Calculated properties

| formula | space group | system | method | remark | result |
|---|---|---|---|---|---|
| V2O3(SeO4)2 | C2/c | - | r2SCAN | - | maximum polar-mode LO frequency ωLO 1100 cm-1 |
| orthorhombic ordered In0.25Al0.75P | #38 | P = 6 GPa | PBEsol | - | V/N 20.2 Å^3/atom |
| film of Pd3B on 3C-SiC (110) | - | - | r2SCAN with HSE06 band edges | this method failed its lab check | ΦBn 0.45 eV; ΦBp 1.77 eV |
| orthorhombic SnAg2Te3 | #36 | temperature: 300 K | r2SCAN+rVV10 | - | frequency at 50% cumulative lattice thermal conductivity for 100 nm grains 28 cm-1; frequency at 90% cumulative lattice thermal conductivity for 100 nm grains 76 cm-1 |